crystal & space group & theory & result \\
\hline
GaSnSb & No. 164 & optB86b-vdW & volume of the unit cell (Z = 2) 190.5 Å³; volume per atom 31.75 Å³ \\
Hf$_{2}$ZrWNi$_{2}$Si$_{6}$ & No. 8 & GGA-PBEsol & volume of the unit cell (24 atoms) 362.0 Å³ \\
NbFeNiSi$_{2}$ & No. 119 & optPBE-vdW & volume of the unit cell (Z = 2) 131.6 Å³ \\
Cs$_{2}$CaScBr$_{6}$ & No. 187 & r2SCAN+rVV10 & volume of the unit cell 683.4 Å³; number of formula units Z 2 \\